Computed values

1. Zr4SnN2S [P-6m2]: r2SCAN field gradient Vzz (Sn) -27.2 ×10²¹ V/m², field gradient's asymmetry (Sn) 0.00, field gradient Vzz (N) 0.10 ×10²¹ V/m², field gradient's asymmetry (N) 0.00, quadrupole coupling size (N) 0.050 MHz, highest NQR line (N) 0.038 MHz
2. trigonal B<sub>2</sub>F<sub>2</sub>O<sub>3</sub>Pb [P31m], electron carriers: HSE06 + SOC Seebeck coefficient at 900 K (doping 1e+18 per cm³) -807 μV/K, Seebeck coefficient at 900 K (doping 1e+19 per cm³) -608 μV/K, Seebeck coefficient at 900 K (doping 1e+20 per cm³) -410 μV/K, Seebeck coefficient at 900 K (doping 1e+21 per cm³) -215 μV/K
3. orthorhombic potassium triniobate (KNb<sub>3</sub>O<sub>8</sub>) [Cmcm], O self-interstitial: HSE06 transition level above valence band (+1/0) 1.64 eV, transition level below conduction band (+1/0) 2.48 eV, transition level above valence band (0/-2) 2.91 eV, transition level below conduction band (0/-2) 1.21 eV
4. orthorhombic Ga<sub>4</sub>InMg<sub>3</sub> [Pmma]: r2SCAN electrons per atom (filled shells, In 5s) 1.2, band centre from the Fermi level (filled shells, In 5s) -5.07 eV, electrons per atom (filled shells, In 5p) 2.1, band centre from the Fermi level (filled shells, In 5p) -4.39 eV, electrons per atom (filled shells, Ga 4s) 1.4, band centre from the Fermi level (filled shells, Ga 4s) -5.72 eV
5. tetragonal CuLaP<sub>2</sub> [P4/nmm]: r2SCAN mean Bader charge (La) 1.62 e, mean Bader charge (Cu) 0.21 e, mean Bader charge (P) -0.91 e
6. rhombohedral I<sub>6</sub>O<sub>18</sub>Rb<sub>2</sub>Sn [R-3]: HSE06 calculated least direct gap 4.77 eV, calculated band gap with spin-orbit coupling 4.53 eV, calculated least direct gap with spin-orbit coupling 4.71 eV
7. orthorhombic AsCa<sub>2</sub>ClO<sub>4</sub> [Pbcm], at T = 600 K: r2SCAN frequency below which heat is carried (50%) 74 cm-1, frequency below which heat is carried (90%) 284 cm-1
8. triclinic C<sub>10</sub>H<sub>11</sub>NTe [P-1], at 1 GPa: r2SCAN+D3(BJ) electron effective mass 1.87 electron masses
9. Al<sub>5</sub>Fe<sub>4</sub>Ir, slab cut parallel to the (110) plane, slab thickness of about 8 Å: LDA density of states within about 0.2 eV of the Fermi level 0.896 states/eV per atom, spin polarisation near the Fermi level -56.42 %, largest spin moment on one atom 1.825 μB
10. monoclinic C<sub>10</sub>H<sub>10</sub>N<sub>2</sub>O<sub>7</sub>S<sub>2</sub>Zn<sub>2</sub> [C2/c]: r2SCAN+rVV10 electrons per atom (filled shells, N 2p) 3.7, band centre from the valence band top (filled shells, N 2p) -5.01 eV, electrons per atom (filled shells, H 1s) 0.6, band centre from the valence band top (filled shells, H 1s) -6.17 eV, electrons per atom (filled shells, Zn 3d) 9.9, band centre from the valence band top (filled shells, Zn 3d) -4.78 eV
11. trigonal Ag<sub>2</sub>BaCaP<sub>2</sub> [P-3m1]: r2SCAN elastic constant (C11) 139 GPa, elastic constant (C12) 47.8 GPa, elastic constant (C13) 31.7 GPa, elastic constant (C33) 80.9 GPa, elastic constant (C44) 33.6 GPa, elastic constant (C14) 9.8 GPa
12. monoclinic AgAs<sub>16</sub>Ba<sub>12</sub>Na<sub>15</sub> [Cm]: r2SCAN+rVV10 volume 27 Å³ per atom
13. tetragonal AsPaSe [P4/nmm]: r2SCAN+rVV10 formation energy -1.3 eV per atom
14. triclinic K<sub>3</sub>Nd(C<sub>2</sub>O<sub>4</sub>)<sub>3</sub>·3H<sub>2</sub>O [P-1]: r2SCAN+rVV10 mean Bader charge (K) 0.89 e, mean Bader charge (Nd) 2.32 e, mean Bader charge (H) 0.62 e, mean Bader charge (C) 1.74 e, mean Bader charge (O) -1.28 e
15. tetragonal B<sub>2</sub>Fe<sub>5</sub>SiV<sub>2</sub> [P4/mbm]: r2SCAN mean Bader basin volume (V) 9.1 Å³, mean Bader basin volume (Fe) 10.7 Å³, mean Bader basin volume (Si) 10.5 Å³, mean Bader basin volume (B) 7.4 Å³
16. trigonal Al<sub>6</sub>AsP<sub>2</sub>Sb<sub>3</sub> [P3m1], +3% equibiaxial strain in (11-20), other strain components zero: r2SCAN lowest optical phonon at the zone centre (negative if imaginary) 38.79 cm⁻¹
17. HfVTe4 [P2/m]: r2SCAN+rVV10 magnetisation 0.10 T, spin polarisation at Fermi level 51 %
18. CuPt-ordered AsGa<sub>2</sub>Sb [R3m]: PBEsol volume 26 Å³ per atom
19. monoclinic In<sub>5</sub>Pt<sub>2</sub>Zr<sub>4</sub> [P2/m]: r2SCAN states at the Fermi level 0.47 per eV per atom
20. MnZr2O6 [C2/m]: r2SCAN+U density 5.73 g/cm³, energy above competing phases 124 meV/atom
21. cubic AlBa<sub>2</sub>O<sub>6</sub>Pa [Fm-3m]: r2SCAN + SOC valence spin splitting 0.00 meV, valence spin splitting coefficient α 0.00 eV Å, conduction spin splitting 0.00 meV, conduction spin splitting coefficient α 0.00 eV Å
22. monoclinic zirconium tritelluride (ZrTe<sub>3</sub>) [P2<sub>1</sub>/m]: PBEsol + SOC resistivity rise at 300 K 0.35 % per K, resistivity at 77 K 7.6 μΩ cm, resistivity of 8nm wire along best of three axes at 300 K 22 μΩ cm, current weighted mean free path at 300 K 7.5 nm, Drude lifetime at 300 K 8.9 fs, electronic thermal conductivity by Wiedemann Franz at 300 K 18 W/(m K)
23. orthorhombic AuZnZr<sub>2</sub> [Pmm2]: PBEsol lowest optical phonon at the zone centre (negative if imaginary) 61.89 cm⁻¹, electron-phonon coupling constant λ 0.570, electrons' mean free path at 300 K 2.927 nm
24. La5O2NS4 [C2/m], C on O's site, site 4i at 0.5 0 0.09: r2SCAN with HSE06 band edges (remark: further charges may be stable) transition level above valence band (+3/+2) 0.48 eV, transition level below conduction band (+3/+2) 1.79 eV, transition level above valence band (+2/0) 1.04 eV, transition level below conduction band (+2/0) 1.23 eV, transition level above valence band (0/-1) 1.07 eV, transition level below conduction band (0/-1) 1.21 eV
25. tetragonal Hf<sub>3</sub>Ni<sub>2</sub>Zn [P4/mmm]: r2SCAN interband ε2 (0.5 eV) 92, interband ε2 (0.75 eV) 56, interband ε2 (1 eV) 29, interband ε2 (1.25 eV) 19, interband ε2 (1.5 eV) 18, interband ε2 (2 eV) 15
26. orthorhombic CaIn<sub>5</sub>La<sub>6</sub> [Immm]: r2SCAN unscreened plasma energy of free electrons 1.93 eV, least unscreened plasma energy over polarisations 1.77 eV, lowest plasmon 11.31 eV, plasmonic quality −ε1/ε2 at 633 nm 0.15, sunlight absorbed by an opaque piece 41 %, daylight through a 10 nm film 25 %
27. tetragonal In<sub>2</sub>O<sub>5</sub>Pb<sub>3</sub>Se [P4/mmm]: HSE06 calculated band gap 0.7 eV
28. monoclinic Ca<sub>2</sub>N<sub>4</sub>NbTa [P2/m]: r2SCAN interband ε2 (3 eV) 7.4, interband ε2 (5 eV) 3.4
29. LiNbO3-type zinc tin trioxide [R3c]: HSE06 calculated widest gap near the Fermi level 3.146 eV, calculated gap between filled and empty levels 3.146 eV; vs experimental value: band gap 3.4 eV
30. YRh2Ir [R-3m]: r2SCAN permittivity at 633 nm (ε1) -11, permittivity at 633 nm (ε2) 26
31. CsKZnBe2Te4 [C2/m]: r2SCAN+rVV10 formation energy -0.8 eV per atom
32. monoclinic C<sub>9</sub>H<sub>12</sub>INO<sub>3</sub> [P2<sub>1</sub>]: r2SCAN+rVV10 electrons per atom (filled shells, N 2p) 3.9, band centre from the valence band top (filled shells, N 2p) -7.50 eV, electrons per atom (filled shells, I 5p) 4.9, band centre from the valence band top (filled shells, I 5p) -1.43 eV